DFT results

1. LaRu2B2 (Fddd, No. 70): DFT (r2SCAN) superconducting temperature at other mu star (0.10) 0.75 K, superconducting temperature at other mu star (0.16) 0.10 K